First-principles data

crystal & symmetry & theory & result \\
\hline
Cs2RbPuO5 & Immm & r²SCAN+U & mean Bader basin volume (Cs) 34.6 Å³; mean Bader basin volume (Rb) 27.6 Å³; mean Bader basin volume (Pu) 12.9 Å³; mean Bader basin volume (O) 16.1 Å³ \\
cubic PdPtAgSn & F-43m & r²SCAN & mean Bader basin volume (Pd) 16.6 Å³; mean Bader basin volume (Pt) 19.7 Å³; mean Bader basin volume (Ag) 15.1 Å³; mean Bader basin volume (Sn) 15.9 Å³ \\
monoclinic Ti$_{8}$GaGe$_{2}$ & C2/m & r²SCAN & mean Bader basin volume (Ti) 13.8 Å³; mean Bader basin volume (Ga) 23.1 Å³; mean Bader basin volume (Ge) 23.9 Å³ \\
orthorhombic MgNiGa & Imma & r²SCAN & mean Bader basin volume (Mg) 5.9 Å³; mean Bader basin volume (Ni) 18.1 Å³; mean Bader basin volume (Ga) 19.2 Å³ \\
monoclinic Zr$_{3}$Co$_{2}$Ga$_{4}$ & C2/m & r²SCAN & mean Bader basin volume (Zr) 15.2 Å³; mean Bader basin volume (Co) 15.0 Å³; mean Bader basin volume (Ga) 18.8 Å³ \\
cubic Rb$_{2}$LiIrF$_{6}$ & Fm-3m & r²SCAN & mean Bader basin volume (Rb) 21.7 Å³; mean Bader basin volume (Li) 3.2 Å³; mean Bader basin volume (Ir) 13.3 Å³; mean Bader basin volume (F) 13.4 Å³ \\
trigonal NiZrTeO$_{6}$ & P-31c & r²SCAN+U & mean Bader basin volume (Ni) 9.9 Å³; mean Bader basin volume (Zr) 10.1 Å³; mean Bader basin volume (Te) 8.5 Å³; mean Bader basin volume (O) 12.8 Å³ \\
tetragonal Ba$_{8}$As$_{5}$S & I-4 & r²SCAN+rVV10 & mean Bader basin volume (Ba) 28.8 Å³; mean Bader basin volume (As) 42.5 Å³; mean Bader basin volume (S) 36.8 Å³ \\
orthorhombic Ba$_{2}$GaBiSb & Pmmn & r²SCAN+rVV10 & mean Bader basin volume (Ba) 30.8 Å³; mean Bader basin volume (Ga) 25.8 Å³; mean Bader basin volume (Bi) 48.1 Å³; mean Bader basin volume (Sb) 53.4 Å³ \\
monoclinic Y$_{4}$CuGa & C2/c & r²SCAN & mean Bader basin volume (Y) 22.8 Å³; mean Bader basin volume (Cu) 30.0 Å³; mean Bader basin volume (Ga) 39.3 Å³ \\
monoclinic CaScBO$_{4}$ & P2$_{1}$/m & r²SCAN & mean Bader basin volume (Ca) 11.6 Å³; mean Bader basin volume (Sc) 8.3 Å³; mean Bader basin volume (B) 1.2 Å³; mean Bader basin volume (O) 12.9 Å³ \\
Np2Rh3Pt3 & Pmmm & r²SCAN & mean Bader basin volume (Np) 16.6 Å³; mean Bader basin volume (Rh) 16.0 Å³; mean Bader basin volume (Pt) 18.3 Å³ \\
hexagonal Rb$_{3}$Rh$_{2}$H$_{9}$ & P6$_{3}$/mmc & r²SCAN & mean Bader basin volume (Rb) 29.1 Å³; mean Bader basin volume (Rh) 18.9 Å³; mean Bader basin volume (H) 10.4 Å³ \\
tetragonal WMoB$_{2}$ & I-4m2 & r²SCAN & mean Bader basin volume (W) 12.8 Å³; mean Bader basin volume (Mo) 12.5 Å³; mean Bader basin volume (B) 8.0 Å³ \\
ScZn2Ge & P4/mmm & r²SCAN & mean Bader basin volume (Sc) 11.0 Å³; mean Bader basin volume (Zn) 16.3 Å³; mean Bader basin volume (Ge) 21.7 Å³ \\
trigonal V$_{2}$W$_{3}$Mo$_{4}$ & P-3m1 & r²SCAN & mean Bader basin volume (V) 10.4 Å³; mean Bader basin volume (W) 17.3 Å³; mean Bader basin volume (Mo) 16.0 Å³ \\